First-principles data

| formula | space group | functional | −Re(ε)/Im(ε) at a wavelength of 532 nm | reflectance at 532 nm [%] | daylight transmittance at a film thickness of 10 nm [%] | reflectance contrast between polarisations at 532 nm [points] |
|---|---|---|---|---|---|---|
| FeSi2 | P4/mmm | DFT-r2SCAN | 0.00 | 44 | 26 | 15 |